r²SCAN+U predicts that trigonal Rb2Np(PO4)2 (space group P-3) has a sizes of spin moments (with spin-orbit coupling, Np) of 2.50 μB and a net spin moment (with spin-orbit coupling) of 2.87 μB per formula unit. HSE predicts that a (11-1)-oriented surface of monoclinic manganic fluoride (MnF3) (space group C2/c) (top layer F, then 2 F, from the bulk band edges) has a surface ionization energy of 9.4 eV. r²SCAN+U+rVV10 gives Sr4Ti3O10 (space group I4/mmm) a magnetic moment of 0.0 μB per atom. r²SCAN with HSE06 band edges gives F on O's site in LiGeBO4 (space group I-4) (in the growth that favours it most) (remark: further charges may be stable) a formation energy with Fermi level in mid gap of 1.14 eV. r²SCAN+rVV10 with HSE06 band edges gives the Te vacancy in chalcopyrite silver aluminum ditelluride a zero phonon line (hole capture at charge -1) of 1.08 eV, a relaxation energy (hole capture at charge -1) of 0.24 eV, a mean phonon energy (hole capture at charge -1) of 19 meV, a classical barrier to nonradiative capture (hole capture at charge -1) of 0.74 eV, an emission peak if radiative (hole capture at charge -1) of 0.84 eV and an emission width at 300 K (hole capture at charge -1) of 0.27 eV. r²SCAN+rVV10 gives Ge31Te69 glass (remark: a learned potential made the glass; this method failed its lab check; its conductivities tend to be low) a Allen-Feldman thermal conductivity at 300 K of 0.126 W/(m K) and a thermal diffusivity at 300 K of 0.107 mm²/s. r²SCAN predicts that CoTeSe (space group P213) has a bulk modulus of 75 GPa. r²SCAN predicts that trigonal KAgSiF6 (space group P312) (lattice fixed to that of RbAgSiF6) (remark: without LO-TO splitting) has a highest zone-center phonon of 693 cm⁻¹. r²SCAN+U predicts that hexagonal MnFeGa2Rh4O12 (space group P-6m2) has a magnetisation with spins free to turn of 0.00 T and a net moment per magnetic atom with spins free to turn of 0.00 μB. r²SCAN gives tetragonal ScMnPd6 (space group P4/mmm) a shear modulus of 53.9 GPa, a Young's modulus of 145 GPa, a Poisson ratio of 0.35, a density of 10 g/cm³, a hydrostatic bulk modulus of 159 GPa and a universal anisotropy index of 1.8. r²SCAN predicts that the (11-20) surface of BaSiF6 (space group R-3m) (ending in 2 F over BaSiF2, from the bulk band edges) has a surface electron affinity of 0.5 eV. r²SCAN+rVV10 with HSE06 band edges gives antisite Cd on the Hg sublattice in tetragonal MgHgCd2S4 (space group I-42m) (at the allowed chemical potentials that minimize its formation energy) a formation energy with Fermi level at valence band top (charge 0) of -0.10 eV. GGA-PBEsol gives orthorhombic GaAl3N3P (space group Amm2) (6 GPa) a computed band gap of 0.0 eV. r²SCAN predicts that a (11-20)-oriented rhombohedral ordered Mg0.8Zn0.2Se surface (space group R3m) (8.3 Å thick) has a surface electron affinity of 3.2 eV. r²SCAN+U gives Fe2MoO6 (space group C222) a density of 4.86 g/cm³ and an energy above competing phases of 105 meV/atom. r²SCAN+rVV10 predicts that rhombohedral scandium trichloride (ScCl3) (space group R-3) has a mean phonon frequency (Sc) of 228 cm-1 and a mean phonon frequency (Cl) of 179 cm-1.